Computed values

| crystal | space group | theory | spectral reflectance R(λ) at 450 nm [%] | spectral reflectance R(λ) at 550 nm [%] | spectral reflectance R(λ) at 633 nm [%] | spectral reflectance R(λ) at 650 nm [%] |
|---|---|---|---|---|---|---|
| HfMgSc₂ | P4/mmm | r2SCAN | 47 | 60 | 58 | 56 |
| LaScZn | P4/nmm | r2SCAN | 59 | 59 | 58 | 58 |
| SnAlSe₂ | I4/mcm | r2SCAN+rVV10 | 26 | 26 | 38 | 40 |
| Pd₂NiCo | P4/mmm | r2SCAN | 63 | 67 | 69 | 69 |
| ZnVNbTi | P4mm | r2SCAN | 55 | 52 | 55 | 56 |
| Sn₂Pd₄YLa | R3̄m | r2SCAN | 33 | 41 | 46 | 47 |
| GaPt₄Sr₂Sb₃ | P4̄m2 | r2SCAN | 41 | 52 | 54 | 56 |
| YAgGa2 | Pnma | r2SCAN | 61 | 58 | 58 | 59 |